Compound	Symmetry	Method	300 K effective density of valence-band states NV [cm^-3]	ΔE to next VB (same spin) [eV]	Energy distance to the opposite-spin VBM [eV]
C12H14MnN4O14	P-1	r2SCAN+U+rVV10	8.8e+20	0.24	1.56
Cs2BaUSe4	P2/m	r2SCAN+rVV10	9.8e+19	0.28	0.93
Ba3Fe2Ge4O14	C2	r2SCAN+U	1.9e+20	0.58	0.32
Ba2BePuS5	Cmc21	r2SCAN+rVV10	8e+19	0.00	0.37